## RhTaGe in Pnma
r²SCAN+rVV10 results
cell volume (Z = 4): 181.3 Å³

## Ta₂HfN in P4/nmm
hybrid DFT (HSE06) results
cell volume (8 atoms): 121.1 Å³

## Al₆YGd in P-6m2
DFT (r2SCAN) results
cell volume: 158.2 Å³
number of atoms in the cell: 8

## TiHfN in Cmmm
DFT-PBE results
cell volume: 167.3 Å³
number of atoms in the cell: 12
volume per atom: 13.94 Å³

## GaZnYO₄ in P2₁/c
DFT (r2SCAN) results
cell volume (Z = 4): 341.6 Å³
volume per atom: 12.20 Å³

## Zr2ZnAl in P4/mmm
DFT (r2SCAN) results
cell volume (Z = 1): 74.96 Å³
volume per atom: 18.74 Å³

## NiPtPdMn in Pmmm
PET-OMat-S (machine-learned potential) results
cell volume: 55.50 Å³
number of formula units Z: 1

## Ba2HfZrO6 in P4/mmm
MACE-MPA-0 (machine-learned potential) results
cell volume: 151.4 Å³
number of formula units Z: 1

## V6GaSb in Pm-3
DFT (r2SCAN) results
cell volume (Z = 1): 113.4 Å³

## GaPt₂Sc in Fm-3m
DFT-PBE results
cell volume: 264.0 Å³
number of formula units Z: 4

## AlGaP2 in P3m1
GFN1-xTB (tight binding) results
cell volume: 175.5 Å³
number of formula units Z: 2
volume per atom: 21.94 Å³

## AsPO₄ in Cmcm
DFT (r2SCAN) results
cell volume (Z = 4): 318.1 Å³

## 2H-SnS2 in P-3m1
DFT (LDA) results
cell volume (Z = 1): 64.73 Å³

## MoReTe2 in Pm
r²SCAN+rVV10 results
cell volume (12 atoms): 321.5 Å³

## CuScMg₂ in F-43m
vdW-DF3-opt1 results
cell volume (Z = 4): 288.1 Å³

## Ag₂BaGeS₄ in I-42m
hybrid DFT (HSE06) results
cell volume (16 atoms): 383.4 Å³
volume per atom: 23.96 Å³

## Hf₁₂N₁₅H in R3
r²SCANh results
cell volume (hexagonal axes, Z = 3): 912.2 Å³

## ordered Sr₀.₅Ca₀.₅Au in Amm2
BEEF-vdW results
cell volume: 232.0 Å³
number of atoms in the cell: 8
volume per atom: 29.00 Å³

## Y₈Se₃ in R-3m
rev-vdW-DF2 results
cell volume (hexagonal axes): 929.0 Å³
number of formula units Z: 3
volume per atom: 28.15 Å³

## AuIr₂ in Fd-3m
PET-OMat-S (machine-learned potential) results
cell volume: 402.0 Å³
number of formula units Z: 8

## gamma-TiCu in P4/nmm
DFT (LDA) results
cell volume: 52.99 Å³
number of formula units Z: 2

## PbPd in Pnma
DFT (r2SCAN) results
cell volume: 170.8 Å³
number of atoms in the cell: 8

## InHgPTe in R3m
WC results
cell volume (hexagonal axes): 353.9 Å³
number of atoms in the cell: 12

## SbTe₃Se₂ in Pm
DFT-PBEsol results
cell volume: 169.8 Å³
number of formula units Z: 1